Computed values

1. tetragonal Ti5Se4 in I4/m: PBEsol+DMFT Sommerfeld constant 21.807 mJ/(mol K²)
2. tetragonal Sc4Ge2O in I4/mmm: r2SCAN meta-GGA phonon entropy at 50 K 15.4 J/(mol K), phonon entropy at 100 K 63.0 J/(mol K), phonon entropy at 200 K 148.4 J/(mol K), phonon entropy at 298 K 207.9 J/(mol K), phonon entropy at 600 K 323.4 J/(mol K), phonon entropy at 1000 K 410.9 J/(mol K)
3. hexagonal KLiTe in P63/mmc: PET-OMAD-S (machine-learned potential) entropy at 298.15 K 120.27 J/(mol K)
4. tetragonal Pd4S in P-421c: r2SCAN meta-GGA energy above the ground-state hull 0.0 meV atom⁻¹, E_coh per atom 4.09 eV atom⁻¹, DOS at EF 0.49 per eV per atom, unrenormalized Sommerfeld coefficient γ0 5.75 mJ/(mol K²), crystallographic density Dx 10.2 g/cm^3 [experiment: density = 10.27 g/cm³ (single crystal, 298 K)]
5. tetragonal Np2Se5 in P42/nmc: r2SCAN meta-GGA phonon entropy at 50 K 43.4 J/(mol K), phonon entropy at 100 K 120.4 J/(mol K), phonon entropy at 200 K 226.8 J/(mol K), phonon entropy at 298 K 294.0 J/(mol K), phonon entropy at 600 K 414.4 J/(mol K), phonon entropy at 1000 K 502.6 J/(mol K)
6. AlB2-type CaB2: r²SCAN, harmonic r2SCAN ratio of the top to the bottom of the first phonon gap (1 if gapless) 1, zero-point energy (r2SCAN) 74.6 meV atom⁻¹, S_vib(298 K, r2SCAN) 44.7 J/(mol K)
7. trigonal Co2Si3 in P-3m1, (0001) facet, 4.6 Å film: PBEsol+DMFT Sommerfeld constant 18.290 mJ/(mol K²)
8. La2SnTe in P4/mmm: r²SCAN, harmonic r2SCAN ratio of the top to the bottom of the first phonon gap (1 if gapless) 1, zero-point energy (r2SCAN) 18.7 meV atom⁻¹, S_vib(298 K, r2SCAN) 178.4 J/(mol K)